Computed values

Zr6AgIn in Pm-3
functional: SevenNet-l3i5 (machine-learned potential)
conventional cell volume (8 atoms): 177.8 Å³
volume per atom: 22.23 Å³

Hf$_{3}$ZrZn$_{2}$In$_{5}$ in Pm, monoclinic
functional: PBEsol
unit-cell volume (Z = 1): 219.9 Å³
volume per atom: 19.99 Å³

AgCu$_{2}$Sn in P$\bar{6}$m2, hexagonal
functional: rev-vdW-DF2
conventional cell volume: 74.42 Å³
number of atoms in the cell: 4
volume per atom: 18.61 Å³

La$_{4}$Sc$_{2}$O in I4/mmm, tetragonal
functional: r2SCAN
unit cell volume (Z = 2): 433.4 Å³
volume per atom: 30.96 Å³

Ni$_{2}$MoO$_{5}$ in P$\bar{1}$, triclinic
functional: r²SCAN+U
unit cell volume: 180.2 Å³
number of atoms in the cell: 16

chalcopyrite CdGeAs$_{2}$
functional: PET-OMat-S (machine-learned potential)
unit cell volume (Z = 4): 422.5 Å³

Zn3MnO4 in I-42m
functional: r²SCAN+U
unit cell volume (16 atoms): 195.0 Å³
volume per atom: 12.19 Å³

Ti$_{3}$SO$_{5}$ in P31m, trigonal
functional: HSE06+D3(BJ)
cell volume V: 119.0 Å³
number of atoms in the cell: 9
volume per atom: 13.22 Å³